First-principles data

| crystal | symmetry | system | functional | result |
|---|---|---|---|---|
| AlCuNiTi | F4̄3m | at 8 gigapascals | GGA-PBEsol | lowest optical phonon at the zone centre (negative if imaginary) 149.4 cm⁻¹ |
| h-BN | - | arsenic in an interstitial position | r²SCAN+rVV10 with HSE06 band edges | emission width at 300 K (hole capture at charge -1) 0.62 eV |
| Ga₁₂Pt₇Sr₂ | P6̄ | - | r²SCAN | electrons per atom (filled shells, Pt 5d) 9.0; band centre from the Fermi level (filled shells, Pt 5d) -3.88 eV; electrons per atom (filled shells, Ga 4s) 1.1; band centre from the Fermi level (filled shells, Ga 4s) -6.84 eV; electrons per atom (filled shells, Ga 4p) 2.2; band centre from the Fermi level (filled shells, Ga 4p) -4.04 eV |
| AlGa₄Mg₂Sr | R3̄m | - | r²SCAN | width of hyperbolic range 0.00 eV; mean interband ε2 from 800 to 2500 nm 66 |